ScZnGeP in P4/nmm, tetragonal, wavelength: 1550, thickness: 10 by PBEsol, for the best-conducting or the mean polarisation → energy of the lowest plasmon for the best-conducting or the mean polarisation 17.03 eV